{"formula": "CdIn7", "sg": "Fm-3m", "xc": "LDA", "unit cell volume [Å³]": 769.4, "number of formula units Z": 4}
{"formula": "NbCoIrGa", "sg": "F-43m", "xc": "r2SCAN", "unit-cell volume [Å³]": 230.4, "number of atoms in the cell": 16}